DFT results

## TiCu4Po4 in P-43m
DFT (r2SCAN) results
unit cell volume (Z = 1): 235.4 Å³

## Ti3MoN5 in P-1
DFT (r2SCAN) results
unit cell volume: 735.8 Å³
number of formula units Z: 8
volume per atom: 10.22 Å³